Simulation summary

Calculations on rhombohedral BaMg2S3O12 (10-14) in R-3c with r2SCAN yield a surface energy σ of 0.43 J/m². With DD-r²SCANH with spin-orbit coupling, we obtain for monoclinic Lu2TeO6 in P2_1/c a DD-r²SCANH direct–fundamental gap difference Eg,dir − Eg of 0.00 eV. With the Bethe-Salpeter equation (on r²SCAN's bands), we obtain for rhombohedral AcCsSe2 in R-3m a Bethe-Salpeter binding energy Eb of the first singlet exciton of 0.392 eV and a total oscillator strength of the lowest bright exciton of 2.74 per nm³. Experiment gives Nb2O5 (U3O8 type) a band gap of 3.3 eV. Calculations on M-Nb2O5 with HSE06 yield a computed energy gap of 2.81 eV.